First-principles data

tetragonal Mg<sub>2</sub>RuPt<sub>9</sub> [P4/mmm, no. 123], neutral B<sub>i</sub> defect, cell size N<sub>atoms</sub> = 24; LDA; density of states within about 0.4 eV of the Fermi level: 0.887 states/eV per atom
monoclinic NbSnPb [Cc, no. 9]; SG4; density of states within about 0.4 eV of the Fermi level: 0.539 states/eV per atom; energy of mixing from NbSn2 and NbPb2 in the Fddd structure: 8.277 meV/atom
trigonal Ga<sub>3</sub>N<sub>2</sub>As [P3m1, no. 156], (10-10) plane strained biaxially by -1%; r²SCAN; density of states within about 0.4 eV of the Fermi level: 0.074 states/eV per atom; energy relative to the unstrained cell: 2.402 meV/atom; mean in-plane stress, positive in tension: -2.613 GPa
hexagonal Ti<sub>3</sub>AlC<sub>2</sub> [P6<sub>3</sub>/mmc, no. 194], Au<sub>Al</sub> defect, dopant: Au, 25%; HSE06; density of states within about 0.4 eV of the Fermi level: 0.270 states/eV per atom
IrBiO4 [P-1]; LDA; density of states within about 0.4 eV of the Fermi level: 0.550 states/eV per atom
MnCo2Ge [Fm-3m], Cr substituting for Mn, 25% Cr; HISS; density of states within about 0.4 eV of the Fermi level: 0.560 states/eV per atom; spin polarisation near the Fermi level: -45.54 %; net spin moment of the cell: 23.45 μB; largest spin moment on one atom: 3.791 μB
tetragonal Cu<sub>2</sub>MnGaSe<sub>4</sub> [I-42m, no. 121]; r2SCAN+rVV10; density of states within about 0.4 eV of the Fermi level: 0.398 states/eV per atom; spin polarisation near the Fermi level: 55.97 %; largest spin moment on one atom: 4.254 μB
C54 TiSi2 [Fddd], Cd substituting for Si, 3.12% Cd; PBEsol; density of states within about 0.4 eV of the Fermi level: 0.405 states/eV per atom
monoclinic Sr<sub>3</sub>Mg<sub>2</sub>In<sub>9</sub> [C2/m, no. 12], Si<sub>In</sub> defect (8-fold site), substituted fraction x = 1/18; SG4; density of states within about 0.4 eV of the Fermi level: 0.398 states/eV per atom
nine-layer rhombohedral BaRuO<sub>3</sub>, Na<sub>Ba</sub> defect (site 2 of 2), substituted fraction x = 1/6; HISS (remark: doubtful: the cells may differ in a second way, such as a distortion that only some of them made, so their differences needn't come from the stated change); density of states within about 0.4 eV of the Fermi level: 0.251 states/eV per atom
monoclinic HfNbSeTe<sub>3</sub> [Pm, no. 6], neutral Nb<sub>Te</sub> defect (site 2 of 3), cell size N<sub>atoms</sub> = 24; r2SCAN+rVV10; density of states within about 0.4 eV of the Fermi level: 0.433 states/eV per atom
monoclinic Pt<sub>5</sub>Se<sub>7</sub>Te<sub>3</sub> [Cm, no. 8], neutral Te<sub>Se</sub> defect (site 3 of 7), cell size N<sub>atoms</sub> = 45; rev-vdW-DF2; density of states within about 0.4 eV of the Fermi level: 0.329 states/eV per atom
hexagonal MgHf<sub>2</sub>C [P6<sub>3</sub>/mmc, no. 194], Ag<sub>Mg</sub> defect, substituted fraction x = 1/8; LDA; density of states within about 0.4 eV of the Fermi level: 0.669 states/eV per atom
tetragonal Ni<sub>12</sub>AlP<sub>3</sub> [P4/mmm, no. 123], pressurized to 3 GPa; PBEsol; density of states within about 0.4 eV of the Fermi level: 0.731 states/eV per atom
Al6PSb5 [Pmmm]; SCAN+rVV10; density of states within about 0.4 eV of the Fermi level: 0.458 states/eV per atom
PdAu [C2/m]; vdW-DF3-opt1 (remark: doubtful: the average over energy may be far from the value at the Fermi level itself, and can even change the other way); density of states within about 0.4 eV of the Fermi level: 0.975 states/eV per atom
Cu3Au-type Ni<sub>3</sub>Sn, Ag<sub>Sn</sub> defect, substituted fraction x = 1/8; r²SCAN; density of states within about 0.4 eV of the Fermi level: 0.986 states/eV per atom
rhombohedral Sr<sub>3</sub>Rh<sub>2</sub>Zn [R-3c, no. 167], Ba<sub>Sr</sub> defect, substituted fraction x = 1/12; PBEsol; density of states within about 0.4 eV of the Fermi level: 0.449 states/eV per atom
tetragonal Ni<sub>2</sub>HfGe<sub>2</sub> [P4/nmm, no. 129]; PBEsol; density of states within about 0.4 eV of the Fermi level: 0.468 states/eV per atom
tetragonal SrPd<sub>2</sub>InSi [P4/nmm, no. 129]; r²SCAN; density of states within about 0.4 eV of the Fermi level: 0.504 states/eV per atom
monoclinic In<sub>2</sub>Al<sub>2</sub>SeS<sub>3</sub> [Cm, no. 8], Cm-type order, 40% pairs of dissimilar atoms; r²SCAN; density of states within about 0.4 eV of the Fermi level: 0.066 states/eV per atom
orthorhombic TaMoSe<sub>4</sub> [Pmma, no. 51], P<sub>Se</sub> defect (next to 2 Mo and 1 Ta), substituted fraction x = 1/16; rVV10; density of states within about 0.4 eV of the Fermi level: 0.577 states/eV per atom
monoclinic Sc<sub>4</sub>SiTe<sub>3</sub> [P2/c, no. 13], S<sub>Te</sub> defect (site 1 of 3), substituted fraction x = 1/12; TM; density of states within about 0.4 eV of the Fermi level: 0.453 states/eV per atom
tetragonal V<sub>2</sub>CuAl [P4/mmm, no. 123]; r²SCAN; density of states within about 0.4 eV of the Fermi level: 0.797 states/eV per atom
orthorhombic LiCu<sub>2</sub>AgO<sub>4</sub> [Pmm2, no. 25]; HISS (remark: doubtful: a missing or small moment may come from starting with too little spin, or none); density of states within about 0.4 eV of the Fermi level: 0.271 states/eV per atom
trigonal ZnYAl<sub>4</sub> [P-3m1, no. 164], at the lattice parameters of MgYAl<sub>4</sub>; SCAN; density of states within about 0.4 eV of the Fermi level: 0.451 states/eV per atom
orthorhombic V<sub>13</sub>Pd<sub>3</sub> [Amm2, no. 38], neutral v<sub>V</sub> defect (site 1 of 7), cell size N<sub>atoms</sub> = 32; r2SCAN+SOC; density of states within about 0.4 eV of the Fermi level: 1.070 states/eV per atom
orthorhombic Sc<sub>4</sub>CSe<sub>3</sub> [Cmmm, no. 65], neutral Se<sub>i</sub> defect, cell size N<sub>atoms</sub> = 32; r2SCAN+D3(BJ)-ATM; density of states within about 0.4 eV of the Fermi level: 0.330 states/eV per atom
ScTiPd2 [P4/mmm]; HISS; density of states within about 0.4 eV of the Fermi level: 0.629 states/eV per atom
orthorhombic Gd<sub>9</sub>ZnGa<sub>2</sub> [Cmmm, no. 65]; PBEsol; density of states within about 0.4 eV of the Fermi level: 2.046 states/eV per atom; spin polarisation near the Fermi level: -44.15 %; largest spin moment on one atom: 7.026 μB; shear modulus (Hill average): 24.38 GPa; Young's modulus (Hill average): 61.11 GPa; Poisson's ratio (Hill average): 0.253
monoclinic CaSrF<sub>2</sub> [C2/m, no. 12]; r²SCAN; density of states within about 0.4 eV of the Fermi level: 0.432 states/eV per atom; highest zone-centre vibration of the computed cell: 296.1 cm⁻¹
monoclinic TaW<sub>3</sub>Mo<sub>2</sub>N<sub>6</sub> [Cm, no. 8], neutral V<sub>Mo</sub> defect (site 1 of 2), cell size N<sub>atoms</sub> = 36; r2SCAN+SOC; density of states within about 0.4 eV of the Fermi level: 0.369 states/eV per atom